orthorhombic Ag2BO2F (Cmcm)
functional: r²SCAN
volume: 15.0 A^3/atom

tetragonal AlAsO4 (I-4)
functional: r²SCAN
remark: signs depend on the cell's orientation
piezoelectric matrix element d14 (strain-charge form): 4.0 pC/N
piezoelectric matrix element d15 (strain-charge form): -4.7 pC/N
piezoelectric matrix element d31 (strain-charge form): -1.9 pC/N
piezoelectric matrix element d36 (strain-charge form): 13.8 pC/N

Rb2BeSiO4 (Fddd)
functional: r2SCAN with spin–orbit coupling
valence-band spin splitting: 0.00 meV
valence-band spin-splitting strength αv: 0.00 eV Å
conduction band spin-splitting energy: 0.00 meV
spin-splitting coefficient αCB: 0.00 eV Å

hexagonal LaTeF (P63/mmc)
functional: r2SCAN with spin–orbit coupling
remark: The undoped crystal's own electrons and holes change the coefficient by 10 μV/K or more up to 10¹⁸ per cm³ at 900 K, and the second set's often at heavier doping and lower temperature too. Those values hang on the gap, and on giving electrons and holes the same relaxation time. r2SCAN usually makes a gap too narrow. HSE06 gives these bands a gap of 1.36 eV
intrinsic electrical conductivity in the a direction divided by the relaxation time at 600 K: 0.00014 ×10¹⁸ per Ω m s
intrinsic electrical conductivity in the a direction divided by the relaxation time at 900 K: 0.0066 ×10¹⁸ per Ω m s
conductivity-to-relaxation-time ratio (undoped, c direction, 600 K): 0.00014 ×10¹⁸ per Ω m s
conductivity-to-relaxation-time ratio (undoped, c direction, 900 K): 0.0073 ×10¹⁸ per Ω m s

trigonal BaSi2 (P-3m1)
functional: r²SCAN
ΔSC: 0.018 meV
London length λL: 66 nm
coherence length: 5700 nm
electronic specific heat coefficient γ including electron-phonon enhancement: 2.7 mJ/(K² mol of formula units)
density of states at the Fermi level for both spins: 0.28 per eV per atom
free-carrier plasma frequency: 3.5 eV

trigonal ordered Zr0.5Ti1.5CS (P3m1), Vac_C^0 (next to 6 Ti), supercell of 32 atoms
functional: HISS
D(E) averaged from about 0.4 eV below to about 0.4 eV above EF: 0.343 states/eV per atom

monoclinic YbSr2SbO6 (P21/c), for T = 600 K
functional: r²SCAN
a-axis κph within one 100 nm crystallite: 1.7 W m⁻¹ K⁻¹
b-axis κph within one 100 nm crystallite: 1.6 W m⁻¹ K⁻¹
κL along c in a single 100 nm grain: 1.7 W m⁻¹ K⁻¹

hexagonal Ta3AgS6 (P63/mcm)
functional: r²SCAN
density of electronic states at εF: 0.46 per eV per atom